Calculated properties

Calculations on Y8Sr (Fmmm) with DFT-r2SCAN yield a bulk resistivity times mean free path along the axis where the product is largest of 42.2 ×10⁻¹⁶ Ω m² and a transport spin polarisation of 8 %.
Calculations on tetracalcium aluminoferrite (Ca2FeAlO5) (Ima2) with r2SCAN+U yield a slope of Eg versus pressure of -5.7 meV/GPa, a calculated band-gap deformation potential dE_g/d ln V of 0.80 eV, a calculated direct-gap volume deformation potential aV of 0.98 eV, a logarithmic volume derivative of the magnetic moment of 0.07 and a modulus of hydrostatic compression of 142 GPa.